Calculations on orthorhombic zinc monoantimonide with r²SCAN0 yield a unit-cell volume of 389.0 Å³ and a number of atoms in the cell of 16.